Within r2SCAN, with a core hole, ScNi4Tl (space group No. 216) (element: Ni) is found to have a mean Ni 2p3/2 binding energy with a core hole of 852.26 eV and a range of the Ni 2p3/2 binding energies over the sites of 0.00 eV.